DFT results

Formula  Space group  System  Method  Remark  Result  measured
BaBAsS4  Pnma  at 600 K  r²SCAN+rVV10  -  50% thermal conductivity accumulation frequency 37 cm-1; 90% thermal conductivity accumulation frequency 115 cm-1  -
bismuth indium fluoride BiInF6  P-3  -  SevenNet-l3i5 (machine-learned potential)  doubtful: it relaxed to a cell whose proportions differ from the given one's by over 8%  bulk modulus B 12 GPa  -
Cu0.067Pb0.933S  Fm-3m  chemically disordered alloy  r²SCAN+rVV10  The cell didn't keep the structure that is given, since its atoms moved up to 1.3 Å from their sites, so its values are those of a distorted form  volume 25.8 Å3/atom  -
zinc oxide (ZnO)  F-43m  substitutional Cu impurity at the Zn site, in the growth that favours it most  r²SCAN with HSE06 band edges  -  defect formation energy at the valence band maximum (q = 0) 0.85 eV; defect formation energy at the valence band maximum (q = -1) 3.36 eV  -
InTeBr  C2/m  -  rMS-RPBEl  doubtful: it includes the strain energy of another functional's geometry  E_form -0.49 eV per atom  -
Er2Ba3P4S16  Pbcn  -  r2SCAN  4f levels left out  calculated electronic band gap 2.75 eV  -
barium molybdenum oxide BaMo2O6  Cmce  -  r2SCAN  -  E_form -2.48 eV per atom  -
Bi2RhS4Cl  C2/m  -  r²SCAN+rVV10  -  hole effective mass mh* at 11° from [001] 2.0 m_0; hole effective mass perpendicular to that direction 0.65 m_0  -
lead cadmium zinc selenide PbCdZn2Se4  I-4  (100)-oriented surface, 15.3 Å film  r²SCAN+SOC  -  surface ionization potential 5.41 eV  -
Cs-Pt compound Cs2Pt3  R-3m  -  r2SCAN  the magnetic order is undecided  largest atom-resolved magnetic moment 0.28 μ_B; Js 0.00 T; magnitude of the spin polarisation of the Fermi-level density of states 0.00 %; E(lowest non-FM order) − E(FM) -0.3 meV per magnetic atom  -
Sc2RuAg2  I4/mmm  -  r2SCAN  -  elastic stiffness constant C11 189 GPa; elastic stiffness constant C12 81.4 GPa; elastic stiffness constant C13 90.3 GPa; elastic stiffness constant C33 133 GPa; elastic stiffness constant C44 53.5 GPa; elastic stiffness constant C66 54.9 GPa  -
thallium gallium tin selenide TlGaSnSe3  Cmcm  -  r²SCAN+rVV10  -  Vzz at the Tl nucleus -1.56 ×10²¹ V/m²; Vzz at the Ga nucleus -6.58 ×10²¹ V/m²; electric field gradient asymmetry η at the gallium nucleus 0.45; modulus of the gallium nuclear quadrupole coupling e²Qq/h 27.2 MHz; highest nuclear quadrupole resonance frequency of gallium 14.1 MHz  -
potassium sodium antimonide KNa2Sb  Fm-3m  -  r²SCAN+rVV10  -  calculated electronic band gap 1.49 eV  band gap = 1.0 eV (cubic, p-type photocathode)
Hf-Pd compound HfPd  Cmcm  -  r2SCAN  -  DOS at the Fermi level (SOC included) 0.59 per eV per atom  -
yttrium platinum silicide Y3Pt4Si6  P21/m  -  r2SCAN  -  DOS at the Fermi level (SOC included) 0.32 per eV per atom; cohesion energy calculated with SO coupling 5.77 eV per atom  -
Be2SeS  P-4m2  -  derived from diffusion Monte Carlo on cohesion (with LDA's fixed nodes) and from the RPA on formation and cohesion (on r²SCAN's orbitals)  -  RPA underestimation of the cohesive energy 0.13 eV per atom  -